First-principles data

MACE-MPA-0 (machine-learned potential) predicts that double perovskite LiBa2ReO6 (space group Fm-3m) has a unit cell volume (Z = 4) of 559.0 Å³. r2SCAN+rVV10 predicts that Y2Se3 (space group P42/nmc) has a unit cell volume (Z = 2) of 252.0 Å³. PBEsol predicts that CrSb2 (space group Pnn2, No. 34) has a unit cell volume of 131.6 Å³ and a number of atoms in the cell of 6. PET-MAD-S 1.6 (machine-learned potential) gives HfTaWC3 (space group C2/c, No. 15) a unit cell volume of 268.1 Å³ and a number of formula units Z of 4. PBE+D3(BJ) predicts that BiS2 (space group P-3m1, No. 164) (remark: doubtful: it relaxed to a cell whose proportions differ from the given one's by over 8%) has a unit cell volume of 68.51 Å³, a number of atoms in the cell of 3 and a volume per atom of 22.84 Å³. r2SCAN+SOC gives TiWZn4 (space group P4/mmm, No. 123) a unit cell volume (6 atoms) of 86.83 Å³. rev-vdW-DF2 gives SiAsBr (space group P21/m) a unit cell volume (Z = 2) of 167.0 Å³. r2SCAN predicts that Rb2LaInTe4 (space group P2/m, No. 10) has a unit cell volume (Z = 1) of 312.5 Å³. r2SCAN predicts that LiInO2 (space group R-3m, No. 166) has a unit cell volume (hexagonal axes, 12 atoms) of 130.7 Å³. r2SCAN+rVV10 predicts that BaSi3P2Se4 (space group C2/c, No. 15) has a unit cell volume of 986.0 Å³ and a number of formula units Z of 4. rev-vdW-DF2 gives InF3 (space group R-3c) a unit cell volume (hexagonal axes) of 351.8 Å³, a number of atoms in the cell of 24 and a volume per atom of 14.66 Å³. r2SCAN gives KLi2Cu3As2 (space group R-3m) a unit cell volume (hexagonal axes, 24 atoms) of 475.2 Å³. r2SCAN+rVV10 gives TlCaAsO4·6H2O (space group Pmn21, No. 31) a unit cell volume (50 atoms) of 523.0 Å³. r2SCAN predicts that Sr12GeAs3N4 (space group P21/m) has a unit cell volume of 1062 Å³, a number of formula units Z of 2 and a volume per atom of 26.54 Å³. EAM (force field) predicts that MgAu5Ag2 (space group I4/mmm) has a unit cell volume of 274.7 Å³ and a number of atoms in the cell of 16. PBE predicts that LaGdO2S (space group P3m1) has a unit cell volume of 93.10 Å³ and a number of formula units Z of 1. revPBE predicts that infinite-layer LaNiO2 has a unit cell volume of 54.24 Å³ and a number of atoms in the cell of 4. PET-OMAD-S+D3(BJ) (machine-learned potential) predicts that Ge3Si3N8 (space group P-6, No. 174) has a unit cell volume of 157.2 Å³, a number of formula units Z of 1 and a volume per atom of 11.23 Å³. MACE-MPA-0 (machine-learned potential) predicts that InGaAlN3 (space group Cmc21) has a unit cell volume (Z = 4) of 302.3 Å³. PBEsol+D3(BJ) predicts that In3SbAs2 (space group I-4m2, No. 119) has a unit cell volume (12 atoms) of 350.3 Å³ and a volume per atom of 29.19 Å³. PBEsol predicts that zinc-blende InAs (space group F-43m) has a unit cell volume of 226.0 Å³, a number of atoms in the cell of 8 and a volume per atom of 28.26 Å³. LDA gives SnGe2Si3N8 (space group C2/m, No. 12) a unit cell volume of 269.2 Å³ and a number of atoms in the cell of 28. r2SCAN gives SrZrN2 (space group P63/mmc, No. 194) a unit cell volume (Z = 2) of 115.8 Å³. r2SCAN gives Sr3Lu2O2F8 (space group I4/mmm) a unit cell volume of 435.6 Å³ and a number of atoms in the cell of 30. r2SCAN predicts that CaIr2O6 (space group P-31m, No. 162) has a unit cell volume (9 atoms) of 115.8 Å³. r2SCAN+rVV10 gives NbP2S6 (space group P1, No. 1) a unit cell volume of 200.1 Å³, a number of formula units Z of 1 and a volume per atom of 22.23 Å³. r2SCAN+rVV10 gives Cs2MgSe2 (space group Ibam) a unit cell volume (20 atoms) of 732.0 Å³. r2SCAN+D3(BJ) predicts that NaTlO2 (space group I41/amd) has a unit cell volume of 211.2 Å³ and a number of atoms in the cell of 16. PET-OMat-S (machine-learned potential) predicts that Sn8Ge4Pb3Si (space group Pm) has a unit cell volume (16 atoms) of 535.0 Å³. MACE-MPA-0 (machine-learned potential) predicts that ZnHg4Se2Te3 (space group I-4m2, No. 119) has a unit cell volume of 663.3 Å³ and a number of formula units Z of 2. PBEsol gives Cu4CoAl5 (space group P4/mmm, No. 123) a unit cell volume of 125.6 Å³ and a number of formula units Z of 1. rev-vdW-DF2 gives ReTe2 (space group P63/mmc, No. 194) a unit cell volume (Z = 2) of 156.3 Å³ and a volume per atom of 26.06 Å³.